Simulation summary

| Compound | Symmetry | Method | Result |
|---|---|---|---|
| CaC2O2N2 | R3c | r2SCAN+rVV10 | unit cell volume (hexagonal axes, 126 atoms) 1357 Å³ |
| Zr6IrIn2 | P-62m | DFT (r2SCAN) | cell volume 199.5 Å³; number of atoms in the cell 9 |
| monoclinic CuRuO3 | P2/m | DFT (r2SCAN) | unit cell volume 215.4 Å³; number of atoms in the cell 20 |
| orthorhombic Si2P2Se | Imm2 | r2SCANh | volume of the conventional unit cell (Z = 2) 211.8 Å³ |